When Li6PO5Br (space group F-43m) (on the lattice of Li6PO5Cl) is calculated with DSH, the calculated Eg (direct) is 9.309 eV. We ran r2SCAN+rVV10 on the Pt(100) (Fm-3m)/Hf2Ge(211) (I4/mcm) interface, lattice match 2 and found that its ideal work of separation is 5.55 J/m², its minimum atom–atom distance between film and substrate is 2.37 Å and its CPD is 1.60 eV. We ran r2SCAN meta-GGA on Ag2PtF6 (space group R-3) (remark: doubtful) and found that its conduction-band effective mass is 3.80 mₑ. When CsSi(P2O7)F (space group P2_1) is calculated with r2SCAN meta-GGA, the average Bader charge of Cs is 0.93 e, the average Bader charge of Si is 3.39 e, the average Bader charge of P is 3.90 e, the average Bader charge of O is -1.61 e and the average Bader charge of F is -0.88 e. When C6H6AgBF4N4 (space group Pc) is calculated with r2SCAN+rVV10, the electron occupation of the 4d subshell per silver atom is 9.8, the band center ε_4d − E_VBM of occupied Ag states is -2.22 eV, the electron occupation of the 2p subshell per boron atom is 0.8, the band center ε_2p − E_VBM of occupied B states is -7.47 eV, the electron occupation of the 2p subshell per carbon atom is 2.8 and the band center ε_2p − E_VBM of occupied C states is -5.61 eV. We ran r2SCAN meta-GGA on V6GaGe (space group Pm-3) and found that its 3d-projected local density of states at the Fermi level per eV per vanadium atom is 1.37, its 4s-projected local density of states at the Fermi level per eV per gallium atom is 0.019, its 4p-projected local density of states at the Fermi level per eV per gallium atom is 0.30, its 4s-projected local density of states at the Fermi level per eV per germanium atom is 0.019 and its 4p-projected local density of states at the Fermi level per eV per germanium atom is 0.18. We ran r2SCAN meta-GGA on Pt2Cu5 (space group C2/m) and found that its DOS at EF with SOC is 0.31 per eV per atom and its cohesive energy including spin-orbit coupling is 4.37 eV/atom. When a Ca monovacancy (V_Ca) in Ca2MgAs2 (space group Cmc2_1) (site 4a at 0 0.03 0, in the growth that favours it most) is calculated with r2SCAN+rVV10 with HSE06 band edges (remark: further charges may be stable), the formation energy in the +2 charge state with the Fermi level at the valence band maximum is 2.95 eV, the formation energy in the +1 charge state with the Fermi level at the valence band maximum is 3.64 eV, the formation energy in the -1 charge state with the Fermi level at the valence band maximum is 3.26 eV and the formation energy in the -2 charge state with the Fermi level at the valence band maximum is 3.42 eV. We ran HSE06 hybrid DFT on a (001) slab of dibarium trisilicate (space group P2_1) (outermost layer O, subsurface Ba, from the bulk band edges) and found that its surface electron affinity (EA) is 0.1 eV. When GeSb4S7 (space group P-3m1) is calculated with HSEsol, the calculated band gap is 0.7 eV. When rubidium strontium fluoride (space group P4/mbm) is calculated with r2SCAN meta-GGA, the energy above hull (E_hull) is 51 meV per atom, the cohesive energy is 4.68 eV/atom and the crystal density is 3.78 g/cc. We ran r2SCAN+rVV10 on C6H8CoO4 (space group C2/c) (remark: without LO-TO splitting) and found that its highest phonon wavenumber at q = 0 (without LO–TO splitting) is 3106 cm-1. When an As-for-Se substitution (As_Se) in a sheet of Bi2S2Se (1 in 7) is calculated with HISS, the valence band maximum below the vacuum level is 6.9 eV. When Ga2Al2GeO8 (space group C2/m) (temperature: 300) is calculated with Boltzmann equation in the hybrid HSE06, the average lattice thermal conductivity at 300 K (HSE06) is 21.9 W/(m K), the lattice thermal conductivity along the least conductive direction at 300 K (BTE, HSE06) is 13.13 W/(m K), the lattice thermal conductivity anisotropy ratio κ_max/κ_min at 300 K (BTE, HSE06) is 2.61, the mode-averaged relative phonon linewidth ⟨Γ/ω⟩ (HSE06 + BTE, 300 K) is 1.00 % and the wave-like tunneling fraction of κL at 300 K from the Boltzmann transport equation with HSE06 is 1.67 %. When CrPdPt3 (space group C2/m) is calculated with r2SCAN meta-GGA, the Vzz(Cr) is -1.12 ×10²¹ V/m², the asymmetry parameter of the electric field gradient at Cr is 0.63, the magnitude of e²qQ/h at the Cr site is 4.06 MHz, the frequency of the uppermost Cr NQR line is 2.16 MHz and the Vzz(Pd) is 1.90 ×10²¹ V/m². When Cs2NaRuCl6 (space group P-3m1) is calculated with r2SCAN+rVV10, the Vzz(Cl) is 15.2 ×10²¹ V/m², the asymmetry parameter of the electric field gradient at Cl is 0.20, the magnitude of e²qQ/h at the Cl site is 30.1 MHz and the frequency of the uppermost Cl NQR line is 15.1 MHz.